Simulation summary

With r2SCAN, we obtain for Ca3Nd2PuN6 (space group C2/m) an effective density of valence states at 300 K of 4.3e+19 per cm³, a distance to the next valence band of its spin of 0.70 eV and a distance to the valence top of the other spin of 0.91 eV.

Calculations on K3BAs2 (space group C2/c) (at 300 K) with r²SCAN+rVV10 yield a frequency below which heat is carried (50%) of 29 cm-1 and a frequency below which heat is carried (90%) of 78 cm-1.

Calculations on alpha-LiUO2(AsO4) with r2SCAN yield an elastic constant (C44) of 25.6 GPa, an elastic constant (C55) of 43.9 GPa, an elastic constant (C66) of 19.4 GPa, an elastic constant (C14) of -6.6 GPa, an elastic constant (C15) of 4.9 GPa and an elastic constant (C16) of 3.7 GPa.

Calculations on the (101) facet of Y3RuPd2 (space group P4/mmm) (YPd-terminated, with YRu beneath) with r2SCAN yield a work function of 3.30 eV.

Calculations on hole-type charge carriers in InO (space group I4/mmm) with HSE06 + spin-orbit coupling yield a Seebeck coefficient at 300 K (doping 1e+18 per cm³) of 530 μV/K, a Seebeck coefficient at 300 K (doping 1e+19 per cm³) of 333 μV/K, a Seebeck coefficient at 300 K (doping 1e+20 per cm³) of 148 μV/K and a Seebeck coefficient at 300 K (doping 1e+21 per cm³) of 34 μV/K.

Calculations on Ho2(C2O4)(HPO3)2·4H2O (space group P-1) with r2SCAN yield a bulk over shear modulus of 1.93, a longitudinal sound speed of 4.93 km/s, a transverse sound speed of 2.73 km/s, a mean sound speed of 3.04 km/s, a Debye temperature of 418 K and a minimum lattice thermal conductivity of 1.2 W/(m K).

Calculations on a 2D form of Bi2STeI2 (space group Pm) (3 layers thick) with HSE06+D3 yield a theoretical smallest direct gap of 1.557 eV.

Calculations on Na2PbRu3O8 (space group R3m) with r2SCAN yield a distance to the next valence band of its spin of 0.49 eV.